Calculated properties

[DFT-PBEsol] GeIrZn2 [P63/mmc, No. 194]: bulk modulus = 154 GPa
[r²SCAN+rVV10] LaSbTe [I4/mmm, No. 139]: formation energy = -1.5 eV/atom
[MACE-MPA-0 (machine-learned potential)] GeIn2O7Si [Imma, No. 74]: formation energy = -2.0 eV/atom
[Boltzmann equation in r²SCAN+rVV10] As2SSe2 [C2/m, No. 12]: share of the lattice thermal conductivity that is tunnelling between modes at 300 K by the Boltzmann equation in r2SCAN = 15.74 %, ratio of the best direction's lattice thermal conductivity to the worst's at 300 K by the Boltzmann equation in r2SCAN = 5.14, lattice thermal conductivity in its worst direction at 300 K by the Boltzmann equation in r2SCAN = 0.54 W/(m K), mean width of the phonons, as a share of their frequency, at 300 K by the Boltzmann equation in r2SCAN = 6.11 %, mean lattice thermal conductivity at 300 K by the Boltzmann equation in r2SCAN = 1.38 W/(m K)
[r²SCAN+U] CoCrO4 [Cmcm, No. 63]: rms displacement along one axis at 298 K (Co) = 0.078 Å, rms displacement along one axis at 298 K (Cr) = 0.071 Å, rms displacement along one axis at 298 K (O) = 0.093 Å
[DFT-r2SCAN] Zr2TaCu6 [P6/mmm]: field gradient Vzz (Zr) = 12.4 ×10²¹ V/m², field gradient's asymmetry (Zr) = 0.00, quadrupole coupling size (Zr) = 52.6 MHz, highest NQR line (Zr) = 15.8 MHz, field gradient Vzz (Ta) = 3.62 ×10²¹ V/m², field gradient's asymmetry (Ta) = 0.00
[SevenNet-l3i5 (machine-learned potential)] BeSeTe3Zn3 [Cm, No. 8], (010) facet, 10.3-Å-thick slab: surface energy = 0.2 J/m2
[r²SCAN+rVV10] stannite Cu2HgSiTe4 [I-42m]: formation energy = -0.1 eV/atom
[DFT-r2SCAN] BaLaMg2 [Pmm2, No. 25]: field gradient Vzz (Ba) = 7.49 ×10²¹ V/m², field gradient's asymmetry (Ba) = 0.45, quadrupole coupling size (Ba) = 42.8 MHz, highest NQR line (Ba) = 22.1 MHz, field gradient Vzz (La) = 1.67 ×10²¹ V/m², field gradient's asymmetry (La) = 0.54
[r²SCAN+rVV10] Cs3TlNp2Se6 [C2/m]: hole mass (at 2° from c) = 0.99 m_e, hole mass (along b) = 1.0 m_e, hole mass (at 2° from the normal to the bc plane) = 28 m_e
[r²SCAN + spin-orbit coupling] Nb2Be17 [R-3m] (remark: The undoped crystal's own electrons and holes change the coefficient by 10 μV/K or more up to 10²¹ per cm³ at 300 K, up to 10²¹ at 600 K and up to 10²¹ at 900 K, and the second set's often at heavier doping and lower temperature too. Those values hang on the overlap, and on giving electrons and holes the same relaxation time): undoped carriers of each sign (300 K) = 3.5e+21 per cm³, undoped carriers of each sign (600 K) = 3.5e+21 per cm³, undoped carriers of each sign (900 K) = 3.5e+21 per cm³
[DFT-r2SCAN] Ca7N2Si3 [P2/m, No. 10]: permittivity at 633 nm (ε1) = 9.5, permittivity at 633 nm (ε2) = 5.7
[r²SCAN shifted to the HSE06 gap] Pb2Sb2O7 [Ima2]: onset of direct absorption at 1 per μm = 3.49 eV, calculated onset above band gap = 0.29 eV, onset of direct absorption at 10 per μm = 4.18 eV, direct absorption at 589 nm = 0.00 per μm, efficiency of an ideal solar cell 0.5 μm thick by direct absorption = 1.3 %
[DFT-r2SCAN] half-Heusler MgPdSb: shear modulus = 34 GPa, Young's modulus = 90 GPa
[DFT-PBEsol] Mg3O8Si2Sn [C2/m, No. 12]: formation energy = -2.4 eV/atom
[r²SCAN+U] AlMnO5Y [Pbam, No. 55], (100) facet, terminated by 2 O over Y: moment within spheres of topmost atoms (Mn) = 2.51 μB
[r²SCAN+rVV10] As2BaCaZn [Cmc21, No. 36], calculated at 300 K: lattice thermal conductivity within one 100 nm grain (a) = 2.2 W/(m K), lattice thermal conductivity within one 100 nm grain (b) = 1.2 W/(m K), lattice thermal conductivity within one 100 nm grain (c) = 1.5 W/(m K)
[r²SCAN shifted to the HSE06 gap] BiO8V2Y [I-4m2, No. 119]: refractive index at long wavelengths = 2.16, electronic permittivity = 4.68, refractive index at 589 nm = 2.24, birefringence at long wavelengths = 0.199, birefringence at 589 nm = 0.223, Abbe number = 22
[r²SCAN+rVV10] GaSb3Se4Te2 [R3m, No. 160], +0.8% (0001) biaxial strain (remark: without LO-TO splitting): highest zone-center phonon frequency = 201 cm-1
[DFT-PBEsol] As2GeZn [R3m, No. 160]: density of states within about 0.2 eV of the Fermi level = 0.163 states/eV per atom, mean Fermi velocity = 4.532 10⁵ m/s
[r²SCAN+rVV10] LaNiP [P63/mmc, No. 194], palladium at the nickel position, on 1 of 12 sublattice sites: substitution energy = -0.4 eV
[DFT-HSE06] Mg3Sc2Au2Zn [P-4m2]: density of states within about 0.2 eV of the Fermi level = 0.401 states/eV per atom
[DFT-r2SCAN] Au4Pd2Pu [I4/mmm, No. 139]: mean Bader charge (Pu) = 1.65 e, mean Bader charge (Pd) = -0.03 e, mean Bader charge (Au) = -0.40 e
[DFT-HSE06] ClHfS2Tl [P21/m, No. 11], [010] axis strained uniaxially by -1.5%: calculated band gap = 2.2 eV
[DFT-r2SCAN] Ba2MgPtAu [P4/nmm]: wavelength (dip in reflectance) = 620 nm, reflectance (dip in reflectance) = 42 %
[phonons at Γ and the response to a field (r²SCAN)] AsIMgZn [P-3m1, No. 164], temperature: 900, bands: hse06, carriers: holes, doping: 19: static permittivity, as AMSET was given it = 14.8, polar phonon's effective energy = 30 meV
[AM05] orthorhombic O3SrZr [Pnma, No. 62], molybdenum at the zirconium position, x_Mo = 12.5%: net spin moment of the cell = 2 μB, largest spin moment on one atom = 1.366 μB
[r²SCAN+U] CuF6KNi [Ima2, No. 46]: volume = 14 Å³/atom
[r²SCAN+rVV10] Cr6PSn [Pm-3, No. 200]: calculated band gap = 0.0 eV
[DFT-r2SCAN] GeS2Sr [Pm, No. 6]: highest polar longitudinal frequency = 380 cm-1
[r²SCAN+rVV10] Bi2SbSe3 [P-3m1, No. 164]: states at Fermi level with spin-orbit coupling = 0.10 per eV per atom
[DFT-HSE06] MnGeO4 [P2/c]: calculated band gap = 3.0 eV